[r2SCAN+U+rVV10] NiTcI6 (space group P-31m, trigonal): E_f = -0.22 eV/atom
[r²SCAN] Hf2Au3 (space group I4/mmm, tetragonal): CIE 1976 lightness = 74, CIELAB a* = 3, b* value = 5, colour coordinate C* (CIELAB) = 6